First-principles data

| compound | symmetry | theory | unit-cell volume [Å³] | number of formula units Z |
|---|---|---|---|---|
| AlTe | Fm-3m, #225 | r²SCAN+D3(BJ) | 195.0 | 4 |